{"formula": "CN₄Si₂", "sg": "Aea2, no. 41", "xc": "DFT-r2SCAN", "upper-bound estimate of the polarization reversal barrier Eb [meV atom⁻¹]": 248, "upper bound to the double-well depth of the polar distortion [meV atom⁻¹]": 240, "ideal polarisation reversal field (upper limit) [MV/cm]": 89.2, "excess energy of the non-polar reference phase over the polar crystal [meV atom⁻¹]": 248}
{"formula": "ScGa7N8", "sg": "Cm", "xc": "DFT-r2SCAN", "upper-bound estimate of the polarization reversal barrier Eb [meV atom⁻¹]": 315, "ideal polarisation reversal field (upper limit) [MV/cm]": 131, "excess energy of the non-polar reference phase over the polar crystal [meV atom⁻¹]": 315}
{"formula": "NiAl₂O₄ (nickel aluminum oxide)", "sg": "Cm, no. 8", "xc": "r2SCAN+U", "upper-bound estimate of the polarization reversal barrier Eb [meV atom⁻¹]": 70.3}
{"formula": "AlGaO₃", "sg": "Pna2₁, no. 33", "xc": "DFT-r2SCAN", "upper-bound estimate of the polarization reversal barrier Eb [meV atom⁻¹]": 145, "upper bound to the double-well depth of the polar distortion [meV atom⁻¹]": 137, "ideal polarisation reversal field (upper limit) [MV/cm]": 157, "excess energy of the non-polar reference phase over the polar crystal [meV atom⁻¹]": 145}